Calculated properties

Sc-Pd-In compound Sc2PdIn [#123] by r2SCAN -> average partial charge on scandium by Bader partitioning 1.51 e, average partial charge on palladium by Bader partitioning -1.72 e, average partial charge on indium by Bader partitioning -1.30 e
Ti4CN3 [#221] by r2SCAN -> average linear coefficient of thermal expansion (CTE) at 1000 K 9.3 10⁻⁶/K, average linear coefficient of thermal expansion (CTE) at 1300 K 9.5 10⁻⁶/K
BiCrGeO5 [#2] by r2SCAN+U -> stiffness coefficient c24 15.7 GPa, stiffness coefficient c25 11.0 GPa, stiffness coefficient c26 -8.2 GPa, stiffness coefficient c34 -33.9 GPa, stiffness coefficient c35 8.6 GPa, stiffness coefficient c36 -11.3 GPa
HgBe4Te4S [#160] by HSE06 -> calculated minimum direct band gap 1.84 eV
NaTlPo [#129] by HSE06 -> calculated electronic band gap 1.18 eV
potassium sodium vanadium chloride K3NaV2Cl9 [#12] by r2SCAN+U+rVV10 -> V quadrupolar coupling magnitude 4.72 MHz, highest V NQR frequency 1.01 MHz
Ag-In-Ga compound Ag2InGa2 [#194] by r2SCAN -> shortest Ag–Ga distance 2.64 Å, shortest Ag–In distance 2.82 Å
Cu-Ag-Au compound Cu5AgAu6 [#71] by r2SCAN (remark: metallic, and in good metals electrons carry most of the heat) -> Pugh ratio (K/G) 5.28, longitudinal wave velocity 3.58 km/s, shear sound velocity 1.39 km/s, average speed of sound 1.58 km/s, Debye temperature θD 190 K, κL,min 0.58 W/(m·K)